Calculated properties

| formula | space group | case | functional | remark | result | lab value |
|---|---|---|---|---|---|---|
| tetragonal MgGaAlSe$_4$ (magnesium gallium aluminum selenide) | I$\bar{4}$ | - | r²SCAN+rVV10 and r²SCAN | signs depend on the cell's orientation | piezoelectric matrix element e$_{14}$ (stress-charge form) 0.14 C m⁻²; piezoelectric matrix element e$_{15}$ (stress-charge form) -0.01 C m⁻²; piezoelectric matrix element e$_{31}$ (stress-charge form) -0.03 C m⁻²; piezoelectric matrix element e$_{36}$ (stress-charge form) 0.22 C m⁻² | - |
| Ca2PdGe | P21/m | - | r²SCAN | - | calculated band-gap energy 0.00 eV | - |
| InVO4 | Cmcm | +2.25% shear strain between [010] and [001] | PET-OMat-S (machine-learned potential) | - | softest optical mode frequency at q = 0 (negative if unstable) 101.1 cm⁻¹ | - |
| trigonal MgSnBr$_6$ (magnesium tin bromide) | P312 | - | PBEsol | - | calculated smallest valence-to-conduction band gap at the same k-point 0.537 eV | - |
| orthorhombic CaMg$_{14}$CrO$_{16}$ (calcium magnesium chromium oxide) | Pmmm | - | HSE06 | - | calculated band-gap energy 2.10 eV | - |
| monoclinic VBO$_3$ | P2$_1$/m | - | r²SCAN+U | - | E above hull 45 meV atom⁻¹; mass density 3.85 g/cm3 | - |
| orthorhombic ZrW$_2$B$_4$ (zirconium tungsten boride) | Immm | - | r²SCAN | - | 450 nm reflectance 53 %; 550 nm reflectance 58 %; 633 nm reflectance 55 %; 650 nm reflectance 56 % | - |
| NaCoZr2F11 | C2/m | - | r²SCAN+U | - | m$_e$* (DOS) 12 m_e; effective DOS N$_c$ (T = 300 K) 1.1e+21 cm^-3; separation between the lowest conduction band and the next one of the same spin 0.56 eV; DOS effective mass m*$_{DOS}$ (holes) 32 m_e; effective density of states at the valence band edge at 300 K 4.6e+21 cm^-3; VB1–VB2 splitting in the spin channel of the VBM 0.00 eV | - |
| orthorhombic CrNiPt$_3$ intermetallic | Cmcm | - | r²SCAN | - | partial DOS of Cr 3d states at E$_F$ per eV and Cr atom 0.91; partial DOS of Ni 3d states at E$_F$ per eV and Ni atom 1.26; partial DOS of Pt 5d states at E$_F$ per eV and Pt atom 0.55 | - |
| monoclinic RuIrTe$_4$ (ruthenium iridium telluride) | P2/m | - | r²SCAN | - | unscreened Drude plasma frequency ħω_p 3.13 eV; lowest principal unscreened plasma frequency 2.93 eV; lowest plasmon energy 19.58 eV; α$_s$ (opaque sample) 57 %; visible light transmission (VLT) through a 10 nm film 22 %; width of the energy range where the principal components of Re ε differ in sign 0.00 eV | - |
| C6H5Ag2ClO5S | P21/c | - | r²SCAN+rVV10 shifted to the HSE06 gap | - | zero-frequency electronic refractive index 1.87; high-frequency dielectric constant 3.49; real part of the complex refractive index at 589 nm 1.92; optical anisotropy Δn in the long-wavelength limit 0.193; 589 nm birefringence 0.219; Abbe number V$_d$ 20 | - |
| CrCl2 | Pnnm | at 300 K | r²SCAN+U | - | phonon frequency at which cumulative κ$_{lat}$ reaches 50% of the total 69 cm⁻¹; phonon frequency at which cumulative κ$_{lat}$ reaches 90% of the total 151 cm⁻¹ | - |
| tetragonal Cu$_9$Ga$_2$Ge (copper gallium germanide) | P4/mmm | - | r²SCAN | - | resistivity × MFP, worst axis 9.32 ×10⁻¹⁶ Ω m² | - |
| orthorhombic HgZn$_3$Te$_4$ (mercury zinc telluride) | Pmn2$_1$ | native Te interstitial ($\mathrm{Te_{i}}$) | r²SCAN+rVV10 with HSE06 band edges | - | 0–0 transition energy for electron capture starting from charge state +1 1.29 eV; Franck-Condon shift d$_{FC}$ for capture of an electron by a center of charge +1 0.29 eV; average phonon energy ⟨ħω⟩ for electron trapping at a defect of charge +1 12 meV; Huang–Rhys factor S (lower bound, electron capture, q = +1) 25.6; classical electron capture barrier for charge state +1 0.84 eV; luminescence band maximum for radiative capture of an electron by the defect with charge +1 1.00 eV | - |
| InAl3Sb4 | P-43m | holes | r²SCAN + spin-orbit coupling | The undoped crystal's own electrons and holes change the coefficient by 10 μV/K or more up to 10¹⁸ per cm³ at 900 K, and the second set's often at heavier doping and lower temperature too. Those values hang on the gap, and on giving electrons and holes the same relaxation time. r2SCAN usually makes a gap too narrow. HSE06 gives these bands a gap of 1.27 eV | thermoelectric power (TEP) at 900 K with doping of 1e+18 per cubic centimetre 584 μV K⁻¹; thermoelectric power (TEP) at 900 K with doping of 1e+19 per cubic centimetre 403 μV K⁻¹; thermoelectric power (TEP) at 900 K with doping of 1e+20 per cubic centimetre 217 μV K⁻¹; thermoelectric power (TEP) at 900 K with doping of 1e+21 per cubic centimetre 88 μV K⁻¹ | - |
| triclinic GaSe$_2$ (gallium selenide) | P1 | - | r²SCAN+rVV10 and r²SCAN | - | maximum thickness-shear electromechanical coupling coefficient k² 9.7 %; maximum effective transverse piezoelectric stress constant of a clamped thin film 0.69 C m⁻²; maximum thin-film energy harvesting figure of merit 4.2 GPa | - |
| orthorhombic NiThO (nickel thorium oxide) | Cmcm | - | PBEsol | - | mass density 10.28 g/cm3; decomposition energy (negative if stable) 244 meV atom⁻¹; electronic density of states at the Fermi level N(E$_F$) 0.43 per eV per atom | - |
| monoclinic C$_{10}$H$_{10}$At$_2$N$_2$Pd | C2/m | - | rev-vdW-DF2 | doubtful: it includes the strain energy of another functional's geometry | formation energy per atom -0.05 eV/atom | - |
| hexagonal CaIn$_2$P$_2$ (calcium indium phosphide) | P6$_3$/mmc | - | r²SCAN+rVV10 | - | formation energy per atom -0.77 eV/atom | - |
| tetragonal CdSb$_2$ (cadmium antimonide) | I4$_1$22 | +1.5% (110) biaxial strain | MACE-MPA-0 (machine-learned potential) | - | strain energy 2.702 meV atom⁻¹; mean in-plane stress σ$_∥$ (positive = tensile) 0.828 GPa | - |
| Nb$_{28.57}$O$_{71.43}$ glass | - | Sb incorporated on the Nb site (SbNb), averaged over sites, E$_F$ = E$_{VBM}$, chemical potentials from rhombohedral Sb and bcc Nb | r²SCAN | the same calculation in HSE06 failed its lab check; a learned potential made the glass | formation energy E^f[X^q] at q = +1 4.99 eV; formation energy E^f[X^q] at q = 0 5.21 eV; formation energy E^f[X^q] at q = -1 8.31 eV; formation energy E^f[X^q] at q = -2 9.93 eV | - |
| orthorhombic AlSc$_2$In intermetallic | Cmcm | - | r²SCAN | - | mass density 4.628 g/cm3; mean NN distance 2.989 Å; b-axis lattice constant 10.13 Å; length of lattice vector c 4.954 Å; average Al-site bond length (12 nearest neighbors) 3.098 Å | - |
| trigonal TiSnGeO$_6$ | P$\bar{3}$1c | - | r²SCAN | - | V$_{zz}$(Ti) 2.18 ×10²¹ V/m²; titanium electric field gradient (EFG) asymmetry parameter 0.00; size of the Ti NMR quadrupolar coupling C$_Q$ 13.0 MHz; highest-frequency Ti NQR line 2.78 MHz; V$_{zz}$(Sn) -1.15 ×10²¹ V/m²; tin electric field gradient (EFG) asymmetry parameter 0.00 | - |
| Ge$_{14}$S$_{67}$Se$_{19}$ glass | - | - | r²SCAN+rVV10 | a learned potential made the glass | mean Born effective charge of germanium 2.37 e; mean Born effective charge of sulfur -0.47 e; mean Born effective charge of selenium -0.10 e | - |
| trigonal InSnSb (indium tin antimonide) | P3m1 | - | r²SCAN | - | ħω_p 6.0 eV; v$_F$,rms 1.08 ×10⁶ m/s; N(E$_F$) for both spins 0.35 per eV per atom; Eliashberg coupling constant λ 0.65; λ$_{tr}$ 0.62; phonon energy at 50% of the integrated transport EPC strength λ$_{tr}$ 9.2 meV | - |
| YPt$_2$/6H-SiC(000$\bar{1}$) metal-semiconductor junction | - | - | r²SCAN | - | interface energy E$_{int}$ 1.01 J/m^2 | - |
| Sr8Au2Zn | C2/m | - | r²SCAN | - | formation energy per atom -0.28 eV/atom | - |
| KAlWO5 | C2/c | - | r²SCAN | - | m$_e$* (DOS) 4.9 m_e; effective DOS N$_c$ (T = 300 K) 2.7e+20 cm^-3; energy distance from the lowest conduction band to the next 0.14 eV; m$_h$ 4.5 m_e; DOS effective mass m*$_{DOS}$ (holes) 7.7 m_e; effective density of states at the valence band edge at 300 K 5.3e+20 cm^-3 | - |
| monoclinic Lu$_2$O$_3$ | - | - | r²SCAN | - | mass density 10.28 g/cm3; decomposition energy (negative if stable) 43 meV atom⁻¹; E$_{coh}$ per atom 7.25 eV/atom | Lu2O3 (Ia-3): density 9.41 g/cm³ |
| monoclinic Ca$_3$La$_3$Rh$_3$Pd$_2$Pt | C2 | - | PET-OMat-S (machine-learned potential) | - | formation energy per atom -0.71 eV/atom | - |
| TmSb | Fm-3m | (110) surface, ending in half a plane of TmSb over TmSb | r²SCAN+rVV10 | - | E$_{vac}$ − E$_F$ 4.23 eV | - |
| SrY3S4 | Cmmm | - | r²SCAN | - | imaginary part of the dielectric constant due to interband transitions at 0.5 eV 35; imaginary part of the dielectric constant due to interband transitions at 0.75 eV 10; imaginary part of the dielectric constant due to interband transitions at 1 eV 3.8; imaginary part of the dielectric constant due to interband transitions at 1.25 eV 1.9; imaginary part of the dielectric constant due to interband transitions at 1.5 eV 1.3; imaginary part of the dielectric constant due to interband transitions at 2 eV 1.0 | - |